- ordered Ba₀.₅Sr₀.₅ZrO₃ (space group P4/mmm, #123): DFT-PBEsol conventional cell volume (10 atoms) 143.7 Å³, volume per atom 14.37 Å³
- MgH₂SO₄F₂ (space group P2₁/m, #11): r2SCAN+rVV10 volume of the conventional unit cell 226.6 Å³, number of atoms in the cell 20, volume per atom 11.33 Å³
- GaAl₂AsSb₂ (space group P3m1, #156): DFT-PBE cell volume 167.1 Å³, number of atoms in the cell 6, volume per atom 27.85 Å³
- MnAu₆Zn (space group Cmce, #64): DFT-r2SCAN unit-cell volume 1075 Å³, number of atoms in the cell 64
- Ni₂Pt₂Al (space group C2/m, #12): DFT (LDA) conventional cell volume 126.2 Å³, number of formula units Z 2
- Rb3CrTe4 (space group I-43m): DFT-r2SCAN cell volume 669.5 Å³, number of formula units Z 2, volume per atom 41.84 Å³
- Y₄CoCu₃ (space group Pmm2, #25): DFT-r2SCAN cell volume V (8 atoms) 169.7 Å³, volume per atom 21.21 Å³
- Cs₂HgSe₂ (space group Pbam, #55): AM05 cell volume (Z = 2) 422.6 Å³
- ordered Mg₀.₂₅Zn₀.₇₅O (space group R-3m, #166): DFT-r2SCAN volume of the conventional unit cell (hexagonal axes, 24 atoms) 231.5 Å³
- Nb₂TaC₃ (space group Immm, #71): SOGGA volume of the conventional unit cell (Z = 2) 131.0 Å³
- BaP₃ (space group C2/m, #12): DFT-r2SCAN unit cell volume 400.6 Å³, number of formula units Z 4
- La₃V₂N₇ (space group I4/mmm, #139): DFT-PBE volume of the conventional unit cell (24 atoms) 311.0 Å³, volume per atom 12.96 Å³